* LiTb2Co5B2 [P4/mbm]: DFT-PBE (remark: 4f levels left out) calculated E_g sampled on the k-grid (possibly larger than the full-zone gap, set to 0 when less than 0.1 eV) 0.00 eV